La2MgFeO6 in C2/m, gap: own, wavelength: 193, period: 100, width: 30, height: 150 by r2SCAN, with independent particles → thin-film refractive index (n) at λ = 193 nm 2.19, film extinction coefficient at 193 nm 0.96